Computed values

## BiHgSrK (No. 216)
DFT-PBEsol results
volume: 33.0 Å³ per atom

## Zn3Mg2S4Te (No. 160), -0.75% (0001) biaxial strain
DFT-PBEsol results
volume: 22.0 Å³ per atom

## AlAuS2 (No. 49)
optB88-vdW results
volume: 22.8 Å³ per atom

## TiMoN2 (P63/mmc)
DFT-PBEsol results
volume: 9.6 Å³ per atom

## Ti5Pt3 (Cmmm)
BEEF-vdW results
volume: 16.1 Å³ per atom

## CuGe2 (Fm-3m)
DFT-r2SCAN results
volume: 16.9 Å³ per atom

## Be2ZnS3 (No. 9)
DFT-HSE06 results
volume: 16.0 Å³ per atom

## Sn2Zn3Sr (No. 12)
DFT-r2SCAN results
volume: 23.6 Å³ per atom

## AsTe (No. 225), uniaxial strain ε = -0.5% along [001]
HISS+SOC results
volume: 25.0 Å³ per atom

## Ce2Pd4In5 (P21/m)
DFT-r2SCAN results
volume: 21.3 Å³ per atom

## Mo3N2 (No. 166)
DFT-r2SCAN results
volume: 11.2 Å³ per atom

## PbK2I2F2 (No. 139)
r2SCAN+rVV10 results
volume: 29.9 Å³ per atom